According to r2SCAN, Zr₁₀C₉ (space group #15) has a distance to the convex hull of 0.0 meV atom⁻¹, an atomization energy per atom of 7.59 eV/atom, a DOS at EF of 0.22 per eV per atom, an unenhanced Sommerfeld coefficient γ of 9.9 mJ/(mol K²) and a calculated density of 6.46 g/cm³.

At the r2SCAN level, TlMnTeO6 (space group P312) shows a distance to the convex hull of 34 meV atom⁻¹, an atomization energy per atom of 4.04 eV/atom, a DOS at EF of 0.22 per eV per atom, an unenhanced Sommerfeld coefficient γ of 4.59 mJ/(mol K²), a calculated density of 6.86 g/cm³ and an E_form (SOC) of -1.282 eV/atom.